| formula | symmetry | case | functional | result | expt. |
|---|---|---|---|---|---|
| ZrRhSi | P-62m | - | r2SCAN | ΔH_f -1.12 eV/atom | - |
| rock-salt KCl | Fm-3m | - | PET-OMAD-S (machine-learned potential) | Voigt-Reuss-Hill Poisson ratio ν_VRH 0.268; longitudinal sound velocity v_l (polycrystalline) 3.900 km s⁻¹; speed of sound (shear waves, polycrystal) 2.194 km s⁻¹; Debye temperature from elastic wave velocities 232.9 K | Poisson's ratio = 0.27 (sylvite), longitudinal speed of sound = 3.915 km/s (NaCl structure, polycrystal, derived from elastic constants and density, VRH average), transverse speed of sound = 2.183 km/s (rock salt, single crystal, 297 K, Hill average of single-crystal elastic constants, resonance), Debye temperature = 230 K (approximate) |
| Na2Nb3O9Rb | Cm | - | r²SCAN+rVV10 | cell volume per atom 12.7 Å³/atom | - |
| lithium tetrafluoroborate (LiBF4) | I4_1/amd | - | r2SCAN | ion-clamped dielectric constant 1.89; frequency of the lowest Γ-point optical mode 62 1/cm; wavenumber of the highest vibrational mode at the Brillouin zone center with TO–LO splitting 1215 1/cm; Li vibrational wavenumber (in phase with its own images) 232 1/cm | - |
| BeH2B2O5 | C2 | - | r2SCAN | total magnetic moment per atom 0.00 μB per atom | - |
| PaSiO4 | I41/amd | - | r2SCAN | theoretical density 6.88 g/cm3; signed distance to the hull of all other phases (positive above) 21 meV/atom; cohesive energy E_c 7.10 eV/atom | - |
| LaCo3 | R-3m | double counting: fixed, kelvin: 600 | PBEsol+DMFT at 600 K with a fixed double counting | magnetic-ion contribution to the states at the poorer edge of the DMFT gap (0 if there is no gap or a wide band sets it) 0.0 % | - |
| BrGeI | Pmmn | - | r2SCAN | effective mass of electrons 0.20 m_0 | - |
| PtSe4Ti | P2/m | - | HSE06+D3 | theoretical direct band gap 0.37 eV; theoretical density 7.55 g/cm3; signed distance to the hull of all other phases (positive above) 85 meV/atom | - |
| CaInSe | P4/nmm | - | r²SCAN+rVV10 | ΔH_f -1.30 eV/atom | - |
| Ti3InGe | Pm-3m | - | PBEsol | lowest optical phonon frequency at Γ (imaginary shown as negative) -104.8 1/cm | - |
| Be2CaGe2 | P4/nmm | - | r2SCAN | N(E) within ~0.4 eV of E_F 0.142 states/eV per atom | - |
| KCaF3 | Pm-3m | - | r2SCAN | theoretical band gap 7.10 eV | KCaF3 (Pnma): band gap = 10.86 eV |
| TlCrSe2 | P63/mmc | - | BEEF-vdW | cell volume per atom 24.7 Å³/atom | - |
| Cs3RbI4 | Pm-3m | - | PBEsol | cell volume per atom 54.3 Å³/atom | - |
| I3MgNa | C2/m | - | HSE06 | theoretical direct band gap 4.27 eV | - |
| BiSb3SeTe5 | Cm | sheet, 2 layers | PET-MAD-S 1.6+D3(BJ) (machine-learned potential) | cleavage energy E_cl 0.35 J/m² | - |
| Ge3N8Si3 | Pm | - | PBE+D3 | theoretical maximum gap around the Fermi energy 3.201 eV; theoretical HOMO-LUMO gap 3.201 eV | - |
| TiW2(100) slab | Fmmm | d_slab = 7.8 Å | r2SCAN | N(E) within ~0.2 eV of E_F 0.813 states/eV per atom | - |
| Cd3GeSe5 | C2221 | - | r²SCAN+rVV10 | theoretical density 5.33 g/cm3; signed distance to the hull of all other phases (positive above) 14 meV/atom; cohesive energy E_c 2.97 eV/atom | - |
| AlCrLi2O4 | R-3m | double counting: following, kelvin: 600 | PBEsol+DMFT at 600 K | magnetic-ion contribution to the states at the poorer edge of the DMFT gap (0 if there is no gap or a wide band sets it) 80 % | - |
| HS–Si(O)(O)–CH2–Si–F dimer on a surface strained by −1% | - | - | PBE | strain and steric energy 0.92 eV per dimer; ionisation energy I 4.93 eV | - |
| Sn2Nb3S6 | P-62m | (0001) surface, another cut | r2SCAN | E_surf 0.27 J/m² | - |
| NpO3Tl | Pm-3m | - | r2SCAN | theoretical direct band gap 0.92 eV | - |
| Mn3Co6Ge2Te | Immm | - | r2SCAN | maximum local magnetic moment 3.39 μ_B; saturation magnetization 1.35 T; magnitude of the spin polarization at the Fermi level 100 %; energy advantage of parallel spin alignment over the best alternative arrangement 141 meV per magnetic atom | - |
| C15 LaMg2 | Fd-3m | - | PBE | N(E) within ~0.2 eV of E_F 0.958 states/eV per atom | - |
| BiCdIO2 | P2_1/m | - | r²SCAN+D4 | exfoliation energy normalised by in-plane area 33.8 meV Å⁻² | - |
| Mo6PaS8 | R-3 | - | r2SCAN | theoretical band gap 0.40 eV | - |
| magnesium oxide (MgO) | - | (110) film, thickness: approx. 12 Å | HSE06@PBE | theoretical band gap 3.71 eV | - |
| lithium indium oxide (LiInO2) | I4_1/amd | (001) biaxial strain, ε = +2% | WC | effective mass of electrons 0.30 m_0 | - |
| Cl4KMo | P-1 | - | HSE06 | theoretical band gap 3.51 eV | - |
| Ag2O6RuSb | Pm | - | r2SCAN | theoretical density 6.70 g/cm3; signed distance to the hull of all other phases (positive above) 20 meV/atom; cohesive energy E_c 4.12 eV/atom | - |